Calculated properties

We ran r2SCAN on Ba4BiIr3O12 (C2/m) and found that its unit cell volume is 1804 Å³, its number of atoms in the cell is 120 and its volume per atom is 15.03 Å³.
When Hf3N2O3 (Cmc21) is calculated with r2SCAN, the unit cell volume (Z = 4) is 443.0 Å³ and the volume per atom is 13.84 Å³.
We ran PBE on HfVSiGe (Pmm2) and found that its unit cell volume (8 atoms) is 128.4 Å³.
When τ-manganese aluminum is calculated with r2SCAN, the unit cell volume is 26.87 Å³ and the number of atoms in the cell is 2.
We ran r2SCAN on rhombohedral nickel trifluoride (R-3c) and found that its unit cell volume (hexagonal axes, Z = 6) is 255.4 Å³.
When GaP (gallium(III) phosphide) (Pa-3) is calculated with r2SCAN, the unit cell volume is 298.8 Å³, the number of atoms in the cell is 16 and the volume per atom is 18.67 Å³.
We ran r2SCAN on GeSi6Se12S2 (I-4) and found that its unit cell volume is 1856 Å³, its number of atoms in the cell is 42 and its volume per atom is 44.19 Å³.
When ArCr2CBr2 (P-3m1) is calculated with r2SCAN+rVV10, the unit cell volume (6 atoms) is 112.0 Å³ and the volume per atom is 18.67 Å³.
When TlBGaAl2As5 (R3m) is calculated with r2SCAN, the unit cell volume (hexagonal axes) is 673.0 Å³ and the number of atoms in the cell is 30.
We ran PET-MAD-S 1.6 (machine-learned potential) on Sc4N3F3 (C2) and found that its unit cell volume (Z = 2) is 256.7 Å³.
We ran GFN1-xTB (tight binding) on NbW3Se8 (Pmm2) and found that its unit cell volume (12 atoms) is 221.7 Å³.
When Ti5NbCo6 (Immm) is calculated with r2SCAN, the unit cell volume (24 atoms) is 310.1 Å³ and the volume per atom is 12.92 Å³.
We ran r2SCAN on SrAl2Te4 (P4/nbm) and found that its unit cell volume (14 atoms) is 473.4 Å³ and its volume per atom is 33.82 Å³.
When ScNi2B2C (I4/mmm) is calculated with r2SCAN, the unit cell volume (12 atoms) is 119.9 Å³.
When CsErO2 (R-3m) is calculated with PBEsol, the unit cell volume (hexagonal axes) is 212.6 Å³, the number of formula units Z is 3 and the volume per atom is 17.71 Å³.
When CaAg2Ga4 (I4/mmm) is calculated with r2SCAN, the unit cell volume is 266.9 Å³, the number of atoms in the cell is 14 and the volume per atom is 19.07 Å³.
When K24Bi7AuCl48 (P-1) is calculated with HSEsol, the unit cell volume is 2482 Å³ and the number of formula units Z is 1.
When K2HfF6 (potassium fluorohafnate) (Cmcm) is calculated with PBE, the unit cell volume is 546.5 Å³, the number of atoms in the cell is 36 and the volume per atom is 15.18 Å³.
When Nb4B2SnO (P-6m2) is calculated with r2SCAN, the unit cell volume (Z = 1) is 113.5 Å³.
We ran PBEsol on BAl2InSb2As2 (P2) and found that its unit cell volume (8 atoms) is 194.3 Å³.
We ran PBEsol on LaYAl2O6 (I-42m) and found that its unit cell volume (20 atoms) is 208.9 Å³ and its volume per atom is 10.45 Å³.
When Ta8In (I4/mmm) is calculated with r2SCAN, the unit cell volume is 333.0 Å³ and the number of atoms in the cell is 18.
When V6MoFe (Cmmm) is calculated with MACE-MPA-0 (machine-learned potential), the unit cell volume (16 atoms) is 213.6 Å³.
When Re2Se3Te (P3m1) is calculated with PBE+D3(BJ), the unit cell volume is 121.7 Å³, the number of formula units Z is 1 and the volume per atom is 20.29 Å³.